Simulation summary

Pt7Ir [Fm-3m] / r²SCAN / energy above the ground-state hull: 45 meV per atom / cohesive energy: 5.82 eV/atom / N(E_F): 1.80 per eV per atom / band value of the electronic specific heat coefficient: 33.92 mJ/(mol K²) / ρ: 21.35 g cm⁻³ / spin-orbit-corrected formation energy per atom: 0.045 eV/atom
Cr3MoB4 [Imm2] / r²SCAN / energy above the ground-state hull: 22 meV per atom / cohesive energy: 5.53 eV/atom / N(E_F): 0.36 per eV per atom / band value of the electronic specific heat coefficient: 6.80 mJ/(mol K²) / ρ: 6.90 g cm⁻³
Hf6CoAl2 [P-62m] / r²SCAN / energy above the ground-state hull: 0.0 meV per atom / cohesive energy: 5.90 eV/atom / N(E_F): 1.02 per eV per atom / band value of the electronic specific heat coefficient: 21.69 mJ/(mol K²) / ρ: 11.27 g cm⁻³ / spin-orbit-corrected formation energy per atom: -0.339 eV/atom
Ca2Zn2In3 [Cmcm] / r²SCAN / energy above the ground-state hull: 115 meV per atom / cohesive energy: 2.41 eV/atom / N(E_F): 0.44 per eV per atom / band value of the electronic specific heat coefficient: 7.28 mJ/(mol K²) / ρ: 5.33 g cm⁻³
ZnRu3La2 [R-3m] / r²SCAN / energy above the ground-state hull: 44 meV per atom / cohesive energy: 4.94 eV/atom / N(E_F): 0.53 per eV per atom / band value of the electronic specific heat coefficient: 7.50 mJ/(mol K²) / ρ: 9.43 g cm⁻³
PtFr2Sb [Amm2] / r²SCAN+rVV10 / energy above the ground-state hull: 24 meV per atom / N(E_F): 0.27 per eV per atom / band value of the electronic specific heat coefficient: 2.56 mJ/(mol K²) / ρ: 7.66 g cm⁻³ / spin-orbit-corrected formation energy per atom: -0.423 eV/atom
CuAu4 [I4/mmm] / r²SCAN / energy above the ground-state hull: 1 meV per atom / cohesive energy: 3.54 eV/atom / N(E_F): 0.27 per eV per atom / band value of the electronic specific heat coefficient: 3.20 mJ/(mol K²) / ρ: 17.31 g cm⁻³ / spin-orbit-corrected formation energy per atom: -0.029 eV/atom
In3Mg2Ca [P6_3/mmc] / r²SCAN / energy above the ground-state hull: 89 meV per atom / cohesive energy: 2.39 eV/atom / N(E_F): 0.37 per eV per atom / band value of the electronic specific heat coefficient: 5.22 mJ/(mol K²) / ρ: 4.76 g cm⁻³